Compound & Symmetry & Case & Method & Result \\
\hline
rhodium indium antimonide Rh$_{3}$In$_{2}$Sb & Cmcm & - & r²SCAN & σ$_{abs}$/V for a small spherical nanoparticle in water at λ = 400–700 nm 21 μm²/μm³; σ$_{abs}$/V for a small spherical nanoparticle in water at λ = 700–1350 nm 4.8 μm²/μm³ \\
cesium sodium indium iodide CsNaIn$_{2}$I$_{8}$ & P$\bar{3}$ & - & r²SCAN+rVV10 & energy above the convex hull 2 meV atom⁻¹; cohesive energy 2.55 eV atom⁻¹; mass per unit volume 4.46 g/cm^3; E$_{form}$ (SOC) -0.966 eV atom⁻¹ \\
LiAu2F8 & C2/m & - & r²SCAN+rVV10 & shortest Au–F distance 1.90 Å; shortest Li–F distance 1.90 Å \\
ordered Hf$_{0.5}$Ti$_{1.5}$N & P$\bar{3}$m1 & - & r²SCAN & ε″ (interband, 3 eV) 11; ε″ (interband, 5 eV) 9.3 \\
rubidium cobalt fluoride RbCoF$_{3}$ & Pm$\bar{3}$m & calculated at 300 K & r²SCAN+U & median free path of the heat carriers 5.2 nm; median group velocity of heat-carrying phonons 2.6 km/s; median lifetime of heat-carrying phonons 2.7 ps \\
In$_{2}$Ca$_{3}$Si$_{3}$O$_{12}$ & Ia$\bar{3}$d & - & r²SCAN & vibrational Helmholtz energy A$_{vib}$ at 50 K 80 meV atom⁻¹; vibrational Helmholtz energy A$_{vib}$ at 100 K 79 meV atom⁻¹; vibrational Helmholtz energy A$_{vib}$ at 200 K 72 meV atom⁻¹; vibrational Helmholtz energy A$_{vib}$ at 298 K 59 meV atom⁻¹; vibrational Helmholtz energy A$_{vib}$ at 600 K -16 meV atom⁻¹; vibrational Helmholtz energy A$_{vib}$ at 1000 K -168 meV atom⁻¹ \\
nickel bismuth sulfide Ni$_{2}$BiS & I$\bar{4}$2d & - & r²SCAN & avg. Bader vol. (Ni) 13.6 Å³; avg. Bader vol. (Bi) 26.9 Å³; avg. Bader vol. (S) 17.9 Å³ \\
CsInSb4 & Pnma & - & r²SCAN+rVV10 & computed E$_{g}$ 0.51 eV \\